Q: What does r2SCAN give for Ti2Fe3Sn [P63/mmc]?
A: The volume-normalised absorption cross-section of a small spherical particle in water over 400–700 nm is 14 μm²/μm³ and the volume-normalised absorption cross-section of a small spherical particle in water over 700–1350 nm is 4.2 μm²/μm³.